Computed values

Task: estimate the r2SCAN result for tetragonal Hf-Zr-Rh compound HfZrRh (I4mm).
Answer: density of states at the Fermi energy 0.69 per eV per atom

Q: What does r2SCAN+rVV10 give for monoclinic La4SnAs2Se (P2/m)?
A: The density of states at the Fermi energy is 0.19 per eV per atom.

Task: estimate the r2SCAN result for rhombohedral Hf-Mn-Co compound Hf3Mn2Co7 (R-3m).
Answer: density of states at the Fermi energy 0.80 per eV per atom

Q: What does r2SCAN give for monoclinic calcium palladium arsenide CaPd3As2 (C2/m)?
A: The density of states at the Fermi energy is 0.40 per eV per atom.

Task: estimate the r2SCAN result for NiAuS2 (R-3m).
Answer: density of states at the Fermi energy 0.38 per eV per atom

Q: What does r2SCAN give for monoclinic iron palladium phosphide Fe3PdP8 (P2/m)?
A: The density of states at the Fermi energy is 0.12 per eV per atom.

Task: estimate the r2SCAN result for orthorhombic strontium indium germanide Sr4In3Ge (Pmm2).
Answer: density of states at the Fermi energy 0.27 per eV per atom

Q: What does r2SCAN give for Ti3CoAl2C (Fd-3m)?
A: The density of states at the Fermi energy is 0.97 per eV per atom.

Task: estimate the r2SCAN result for trigonal BiScSbO6 (P-31c).
Answer: density of states at the Fermi energy 0.30 per eV per atom

Task: estimate the r2SCAN result for monoclinic Ba-Ni-Au compound Ba6NiAu3 (P21/c).
Answer: density of states at the Fermi energy 0.63 per eV per atom

Q: What does r2SCAN give for GdB6 (Pm-3m)?
A: The density of states at the Fermi energy is 0.15 per eV per atom.

Q: What does r2SCAN give for monoclinic La-Co-Ga compound La3Co2Ga4 (C2/m)?
A: The density of states at the Fermi energy is 0.61 per eV per atom.

Q: What does r2SCAN give for tetragonal Nb-Mo-Pd compound Nb3Mo2Pd (P4/mmm)?
A: The density of states at the Fermi energy is 0.89 per eV per atom.

Q: What does r2SCAN give for YPd4Zn2Al (R-3m)?
A: The density of states at the Fermi energy is 0.39 per eV per atom.

Q: What does r2SCAN give for hexagonal Hf-Ni-Au-Zn compound Hf3Ni2AuZn3 (P-62m)?
A: The density of states at the Fermi energy is 0.56 per eV per atom.

Task: estimate the r2SCAN result for tetragonal Nb-W-Mn compound Nb4W3Mn (P4/mmm).
Answer: density of states at the Fermi energy 0.65 per eV per atom

Task: estimate the r2SCAN result for Hf2GaN (R3m).
Answer: density of states at the Fermi energy 0.31 per eV per atom

Q: What does r2SCAN give for tetragonal Nb-V-Mn compound Nb5VMn4 (P4/mmm)?
A: The density of states at the Fermi energy is 0.46 per eV per atom.

Q: What does r2SCAN give for La4Pd3Au (Pmm2)?
A: The density of states at the Fermi energy is 0.81 per eV per atom.

Task: estimate the r2SCAN result for monoclinic Sc6PtAs2S3 (C2/m).
Answer: density of states at the Fermi energy 0.53 per eV per atom

Task: estimate the r2SCAN+rVV10 result for monoclinic BiSn4TeSe2 (P2/m).
Answer: density of states at the Fermi energy 0.45 per eV per atom

Task: estimate the r2SCAN result for orthorhombic Ba-Co-Ga compound BaCoGa2 (Cmcm).
Answer: density of states at the Fermi energy 0.45 per eV per atom

Task: estimate the r2SCAN result for tetragonal magnesium nickel iridium boride MgNi2IrB (P4/mmm).
Answer: density of states at the Fermi energy 0.10 per eV per atom

Task: estimate the r2SCAN result for orthorhombic Sc-Ti compound ScTi (Pbcm).
Answer: density of states at the Fermi energy 0.27 per eV per atom